First-principles data

DFT-PBEsol predicts that A15 Zr3Au has a unit-cell volume (Z = 2) of 161.7 Å³.
PBEsol+D3(BJ) predicts that wurtzite cadmium selenide has a unit-cell volume of 108.2 Å³, a number of atoms in the cell of 4 and a volume per atom of 27.06 Å³.
DFT-r2SCAN gives Ta5Ga3 in I4/mcm a unit-cell volume (Z = 4) of 530.9 Å³.
DFT-r2SCAN gives Li2CuSn in F-43m a unit-cell volume (16 atoms) of 245.0 Å³.